Computed values

Calculations on Ti2CdC MAX phase with SG4 yield a calculated E_gap of 0.0 eV.
With r2SCAN+U shifted to the HSE06 gap, we obtain for calcium tungsten fluoride (CaWF6) (R-3, #148) a calculated onset energy in excess of the band gap Eg of 0.15 eV, an E_onset (direct absorption, α = 10/μm) of 6.38 eV, a direct absorption coefficient at 589 nm of 0.00 per μm and a photovoltaic efficiency limit of a 0.5 μm film from direct optical transitions of 1.4 %.
Calculations on LaFCl2 (C2/c, #15) with PBEsol yield a wavenumber of the lowest-lying optical phonon at the Brillouin zone centre (negative if imaginary) of 50.45 cm-1.
With r2SCAN+rVV10, we obtain for C14H14CoN2O4 (P-1) a net magnetization of 0.0 Bohr magnetons per atom.
Calculations on conduction electrons in potassium erbium oxide (KErO2) (R-3m, #166) with r2SCAN + spin-orbit coupling yield a Seebeck coefficient S at T = 300 K and doping concentration 1e+18 cm⁻³ of -543 μV/K, a Seebeck coefficient S at T = 300 K and doping concentration 1e+19 cm⁻³ of -346 μV/K, a Seebeck coefficient S at T = 300 K and doping concentration 1e+20 cm⁻³ of -162 μV/K and a Seebeck coefficient S at T = 300 K and doping concentration 1e+21 cm⁻³ of -47 μV/K.
With r²SCAN, we obtain for the Mn-Ga compound MnGa2 (P4/mmm, #123) (spin-unpolarized) a density of 7.56 g/cc, a crystal binding energy relative to isolated atoms of 2.80 eV per atom and a Fermi-level density of states of 1.026 per eV per atom.
With r²SCAN, we obtain for Ba2FeNbO6 (barium iron niobate) (Fm-3m, #225) a mean atomic volume of 13 A^3/atom.
With r2SCAN's harmonic phonons, we obtain for CaAs2O6 (P63/mcm) a zero-point renormalization of the band gap at fixed lattice parameters (r2SCAN phonons) of -643 meV and a ΔEg(300 K) at fixed lattice parameters with r2SCAN phonons of -758 meV.